| Formula | Space group | Method | Result |
|---|---|---|---|
| CaHgSiO4·H2O | Cc | r2SCAN shifted to the HSE06 gap | threshold energy for direct absorption of 1 per micrometer 4.23 eV; calculated excess of the optical onset over the energy gap 0.44 eV; threshold energy for direct absorption of 10 per micrometer 5.04 eV; direct absorption coefficient at 589 nm 0.00 per μm; photovoltaic efficiency limit of a 0.5 μm film from direct optical transitions 0.0 % |
| MgVPt2 intermetallic | P4/mmm | r²SCAN | Néel temperature 108 K; T_MF 201 K; Θ_CW -667 K; spin-wave bandwidth 242 meV; fastest spin-wave speed 81 km s⁻¹ |
| Cu2GeO3 | Imm2 | r²SCAN | electric field gradient V_zz at Cu 9.36 ×10²¹ V/m²; asymmetry parameter η of the Cu EFG tensor 0.04; unsigned quadrupole coupling constant (QCC) of Cu 49.8 MHz; frequency of the uppermost Cu NQR line 24.9 MHz; electric field gradient V_zz at Ge 5.15 ×10²¹ V/m²; asymmetry parameter η of the Ge EFG tensor 0.88 |
| TaNb2 | Cmmm | r²SCAN | volume-normalized absorption cross section of a small nanosphere in water (400–700 nm) 15 μm²/μm³; volume-normalized absorption cross section of a small nanosphere in water (700–1350 nm) 4.4 μm²/μm³ |